Computed values

A sheet of Sb4SSe2Te3 (space group Cm) (1 layer) was studied in r2SCAN+D3(BJ), where its cleaving energy equals 0.3 J/m².
Within r2SCAN+D4, Ge2P2S6 (space group P2_1/c) is found to have a ρ_calc of 2.92 g/cm³ and a ΔE vs. competing phases of 27 meV per atom.
Within r2SCAN+rVV10, PbGeTe2 (space group R3m) is found to have a formation energy from the elements of -0.2 eV atom⁻¹.
AgBS2 (space group I-42d) was studied in DFT (PBE), where its formation energy from the elements equals -0.2 eV atom⁻¹.
Y4O5S (space group P-3m1) was studied in the Bethe-Salpeter equation (on r2SCAN's bands), where its BSE binding energy of the lowest singlet exciton equals 0.457 eV, its energy of the first bright exciton relative to the lowest singlet exciton equals 0.000 meV, its total oscillator strength per unit volume of the lowest-energy bright exciton equals 0.22 per nm³, its polarization-maximized oscillator strength of the lowest bright excitonic transition equals 0.3 per nm³ and its E(S1) − E(T1) equals 48.6 meV.
inverse perovskite Sc3InC was studied in PBEsol+SOC, where its V/N equals 18 Å³/atom.
Within DFT (PBEsol), WMoC (space group R3m) is found to have a V/N of 12 Å³/atom.
MnFe (space group P4/mmm) (under biaxial strain of -1.5% in the (100) plane) was studied in MEAM (force field), where its lowest Γ-point phonon frequency excluding acoustic modes (imaginary reported as negative) equals 138.4 cm-1.
Within DFT (LDA), a neutral native aluminum interstitial in wurtzite AlN (periodic cell with 48 atoms) (remark: doubtful) is found to have a total magnetization of the cell of 0.332 μ_B and a highest spin magnetic moment among all atomic sites of 0.092 μ_B.
Within r2SCAN linear response, Ba2FeP2F (space group P-4m2) is found to have a θCW (linear response) of -1225 K.
ThSbSe (space group P4/nmm) was studied in r2SCAN+rVV10, where its ρ_calc equals 9.02 g/cm³, its ΔE vs. competing phases equals 26 meV per atom, its atomization energy per atom equals 5.42 eV atom⁻¹ and its N(EF) equals 0.43 per eV per atom.
Within DFT (r2SCAN), CoSCl6 (space group R-3) is found to have a largest atomic magnetic moment of 2.53 μ_B, a saturation magnetisation μ_0M_s of 0.00 T and an energy of the lowest non-ferromagnetic order relative to the ferromagnetic state of -5 meV per magnetic atom.
Within DFT (r2SCAN), LaSBr (space group Pnma) is found to have a magnetic moment of 0.0 μB/atom.
Within PBEsol on HSE06 bands + spin-orbit coupling, B3 BeS is found to have a directionally averaged electron mobility at room temperature of 564.3 cm² V⁻¹ s⁻¹ and a μp at room temperature (isotropic average) of 152.6 cm² V⁻¹ s⁻¹.
palmierite-type Ba3V2O8 was studied in DFT (r2SCAN), where its electron density-of-states effective mass equals 5.15 mₑ, its lightest principal electron mass equals 2.18 mₑ, its electron effective mass in the heaviest direction equals 2.92 mₑ, its energy of the next band above the CBM at the same k-point, relative to the CBM equals 0.36 eV, its hole DOS mass equals 5.61 mₑ and its smallest principal effective mass of holes equals 2.21 mₑ.
Within DFT (r2SCAN), Sr4I5F3 (space group P-62m) is found to have a static dielectric constant of 12.